Simulation summary

Formula; Symmetry; Method; Result
WMoSe4; Pmmn, no. 59; PBE+D3(BJ); "unit cell volume 237.7 Å³; number of formula units Z 2"
Ta2TiSnS8; P-1; HSE06+D3(BJ); "conventional cell volume 233.6 Å³; number of formula units Z 1"